Computed values

1. Ba2 Ca1 Ni3 O6 (No. 69): PBE+U volume of the conventional unit cell 1450 Å³, number of atoms in the cell 96
2. ZnSnN2 (P3m1): HSE06 hybrid DFT cell volume V (Z = 1) 48.44 Å³, volume per atom 12.11 Å³
3. Ag3 Ge4 P6 Sn1 (No. 42): r2SCAN meta-GGA unit-cell volume 2283 Å³, number of formula units Z 8
4. Ca1 Pb1 Te2 (No. 123): DFT-LDA unit cell volume (Z = 1) 125.3 Å³
5. pyrite-type PbO2 (Pa-3): r2SCAN meta-GGA cell volume V 154.6 Å³, number of atoms in the cell 12
6. Ga3 Hf3 Pd2 Rh1 (No. 174): r2SCAN meta-GGA unit cell volume 151.8 Å³, number of atoms in the cell 9
7. Br1 Na1 (No. 216): DFT (PBE) volume of the unit cell (8 atoms) 293.4 Å³
8. As2 Fe2 K1 (No. 139): DFT (PBEsol) unit cell volume 188.9 Å³, number of formula units Z 2
9. NbZnCu4 (F-43m): PET-OMat-S (machine-learned potential) cell volume V (24 atoms) 320.8 Å³
10. Si6 Ta1 W2 (No. 21): r2SCAN meta-GGA cell volume (Z = 2) 246.1 Å³, volume per atom 13.67 Å³
11. delafossite CuScO2 (No. 166): r2SCAN meta-GGA cell volume (hexagonal axes, 12 atoms) 152.5 Å³
12. cubic perovskite KMnF3: AM05 conventional cell volume 73.70 Å³, number of formula units Z 1
13. C1 N2 Ta1 V2 (No. 8): r2SCAN meta-GGA cell volume V 114.7 Å³, number of formula units Z 2
14. Ni4ZnCdO8 (I-4): PET-OMat-S (machine-learned potential) cell volume 303.8 Å³, number of formula units Z 2
15. As2 Ga2 Hg1 In2 P6 Sn2 Zn1 (No. 1): r²SCAN+rVV10 unit cell volume 381.3 Å³, number of atoms in the cell 16
16. B1 F6 Rb3 (No. 113): r2SCAN meta-GGA volume of the conventional unit cell (Z = 2) 381.0 Å³